Calculated properties

| Crystal | Symmetry | System | measured | Method | Remark | Result |
|---|---|---|---|---|---|---|
| calcium fluoride (CaF2) | Fm-3m, #225 | - | linear thermal expansion coefficient 19.5 10⁻⁶/K (293 K), Grüneisen parameter 1.74 (from thermal expansion, bulk modulus and specific heat, thermoelastic data), linear thermal expansion coefficient 18.9 10⁻⁶/K (fluorite) | a learned potential, quasi-harmonic to first order, on a structure that the potential relaxed and DFT didn't | - | αL (directional avg., 300 K, ML potential) 17.7 10⁻⁶/K; mean αL (ML potential, 300–1000 K) 19.5 10⁻⁶/K; mean Grüneisen constant at 300 K using a machine-learned force field 1.72; (∂P/∂T)_V at 300 K from a machine-learned interatomic potential 4.60 MPa/K; linear thermal expansion coefficient along the a axis at 300 K from a machine-learning potential 17.7 10⁻⁶/K; b-axis CTE at 300 K (ML potential) 17.7 10⁻⁶/K |
| Th2NiBi2F2 | P-4m2, #115 | - | - | r2SCAN | - | total magnetic moment per atom 0.0 μ_B/atom |
| Lu4Ni | Pbcm, #57 | - | - | PBE | - | total magnetic moment per atom 0.0 μ_B/atom |
| beta-Sn | I41/amd | at 3 GPa | Sn (β-Sn, I41/amd): highest zone-centre phonon 126.6 cm⁻¹ (Γ5 mode, zero-pressure value of fit to pressure data, Raman spectroscopy) | PBE+D3(BJ) | without LO-TO splitting | highest phonon wavenumber at q = 0 (without LO–TO splitting) 144 cm⁻¹ |
| HfPt2SeTe5 | P3m1 | I substituting for Te (site 4 of 5), 1 in 20 | - | optB88-vdW | doubtful | density of states within about 0.4 eV of the Fermi energy 0.353 states/eV per atom |
| Cd2Al6Se2S9 | P1, #1 | - | - | r2SCAN | - | V/N 23 Å³ per atom |
| zirconium nitride (ZrN) | Fm-3m, #225 | using the TiN cell parameters | unstrained ZrN (cubic (A1), Fm-3m): resistivity 13.6 μΩ cm | r2SCAN | - | room-temperature resistivity 6 uOhm cm |
| ScInSi2Se6 | R3, #146 | - | - | r2SCAN+rVV10 | - | mass density 4.64 g/cm³; ΔE vs. competing phases 7 meV/atom; energy of cohesion 4.18 eV per atom |
| YbBeO2 | I-42d, #122 | - | - | HSE06 | - | calculated direct gap Eg^dir 3.06 eV |
| GeTiO4 | Cmmm, #65 | - | - | PBEsol | doubtful | static relative permittivity 65 |
| ordered In0.6Ga0.4N | Cm, #8 | - | - | PBEsol | doubtful: the gap is so narrow that the bands may be crossed or inverted | calculated energy band gap 0.1 eV |
| LiCaP | Pnma | - | - | r2SCAN | - | me* 0.54 m0 |
| AgIn5S8 | F-43m | - | AgIn5S8 (spinel, Fd-3m): density 4.85 g/cm³ (directly measured, not X-ray) | r2SCAN | - | mass density 4.84 g/cm³; ΔE vs. competing phases -12 meV/atom; energy of cohesion 3.46 eV per atom |
| ordered Hf0.2Ti0.8N | C2/m, #12 | neutral Va_Ti (site 2 of 2), 30-site supercell | - | LDA | - | density of states within about 0.4 eV of the Fermi energy 0.329 states/eV per atom |
| Ni11P5 | R3, #146 | - | - | r2SCAN | - | mass density 7.58 g/cm³; energy of cohesion 4.66 eV per atom; D(EF) 0.34 per eV per atom |
| lutetium molybdate (Lu2Mo3O12) | R32, #155 | - | - | PBE | - | mass density 3.80 g/cm³; ΔE vs. competing phases 24 meV/atom; energy of cohesion 6.35 eV per atom |
| CsLi2As | Pmmn, #59 | - | - | HSE06 | - | calculated direct gap Eg^dir 1.42 eV |
| CaTiN2 | Pmmn, #59 | - | - | HSE06 | - | formation enthalpy -1.5 eV per atom |
| KAgSe | P63/mmc, #194 | - | - | HSEsol | - | total magnetic moment per atom 0.0 μ_B/atom |
| Cl2·H2O | P2/c, #13 | - | - | r2SCAN+D4 | - | calculated energy band gap 2.9 eV |
| Na2CO3 | C2/m | - | refractive index 1.535 (powder) | PBE | - | average high-frequency dielectric constant 2.360; long-wavelength index of refraction (isotropic average) 1.536 |
| titanium aluminide (TiAl) | P-6m2, #187 | (11-20) slab, film thickness 5.7 Å | - | PBEsol | - | workfunction 3.5 eV |
| Ba2OS | R-3m | +1% biaxial strain in the (0001) plane | - | PBEsol | - | static relative permittivity 44 |
| ThOsBN | P4/nmm | - | - | r2SCAN | - | mass density 13.33 g/cm³; ΔE vs. competing phases 47 meV/atom; energy of cohesion 7.26 eV per atom; D(EF) 0.26 per eV per atom |